First-principles data

Calculations on CaSiAs2 [I-42d] with derived from a search for surface states (r2SCAN) yield a share of the crystal's semilocal gap that the face keeps of 66 %.